Computed values

r2SCAN predicts that La4Y11S22 in C2/m has a formation energy of -2.46 eV per atom.

r2SCAN shifted to the HSE06 gap predicts that TlRu(PO4)2 in R-3 has a calculated E_onset − Eg of 0.05 eV, an α at 589 nm (direct transitions only) of 17 per μm and an ideal PCE at 0.5 μm absorber thickness (direct transitions only) of 32.0 %.

r2SCAN gives the Ca2SeS (21-34) surface in R-3m (Ca2SeS-terminated, with Ca2SeS beneath) a γ_surf of 0.75 J m-2.

r2SCAN gives Sr2Lu2O5 in P21/m a formation energy of -3.46 eV per atom.

Experimentally, BaFe12O19 (M-type hexaferrite, magnetoplumbite, P63/mmc) has a saturation moment per atom of 0.625 μB. r2SCAN predicts that BaFe12O19 in P63mc has a net magnetic moment μ of 0.62 μ_B/atom.

r2SCAN+rVV10 gives C34H18O20Sr5 in P-1 a G-modulus of 13.6 GPa, a Young modulus of 34.4 GPa, a Poisson ratio (ν) of 0.27, a mass density of 2.33 g/cm3, a bulk modulus −V(∂P/∂V) of 23.0 GPa and a universal anisotropy index A^U of 1.1.

r2SCAN+rVV10 gives K and Ta on each other's sites in K2Ta3Cl9 in C2/m (charge: 0) (remark: ends as another defect, in which an exchanged atom lies far from the site that it was given) a formation energy of a pair of neighbouring anti-site defects of 6.88 eV.

r2SCAN predicts that Ga4AlN3Sb2 in R3m (remark: doubtful) has a density of states within about 0.2 eV of the Fermi energy of 0.147 states/eV per atom.

Measurements on Co2SiO4 (Imma) find a density of 5.044 g/cm³ (beta (modified spinel), from unit cell). Measurements on Co2SiO4 (olivine, Pnma) find a shear modulus of 62 GPa (single crystal, 298 K, isotropic average) and a Poisson's ratio of 0.316 (single crystal, 298 K, Hill average of single-crystal constants, resonance). Measurements on Co2SiO4 (γ (spinel), Fd-3m) find a bulk modulus of 210 GPa (isothermal). r2SCAN+U gives Co2SiO4 in Imma a G-modulus of 83.4 GPa, a Young modulus of 218 GPa, a Poisson ratio (ν) of 0.31, a mass density of 5.03 g/cm3, a bulk modulus −V(∂P/∂V) of 190 GPa and a universal anisotropy index A^U of 0.07.

r2SCAN predicts that chalcopyrite cadmium germanium diphosphide has an effective e33 along the optimum direction of 0.07 C m⁻², a largest longitudinal piezoelectric modulus d of 0.7 pC/N, a maximum shear piezoelectric charge constant of 2.4 pC/N, an abs(dh) of 0.0 pC/N, a maximum longitudinal piezoelectric voltage coefficient of 5.9 mV m/N and a max. thickness-mode k² of 0.0 %.

r2SCAN predicts that Mg2Co3P in R-3m has a net magnetic moment μ of 0.37 μ_B/atom.

PBEsol gives AgAlGeS4 in I-4 (+2% uniaxial strain along [001]) a cell length a of 5.542 Å, a lattice parameter c of 10.01 Å, a mass density of 3.627 g/cm3, a ⟨dNN⟩ of 2.283 Å, a shortest center-to-vertex distance in the S coordination polyhedron of 2.243 Å and a distance from S to its farthest first-shell neighbor of 2.490 Å.